Simulation summary

At the MACE-MPA-0 (machine-learned potential) level, InAgTe2 [Pmn2_1, #31] shows a unit-cell volume of 280.6 Å³, a number of atoms in the cell of 8 and a volume per atom of 35.07 Å³.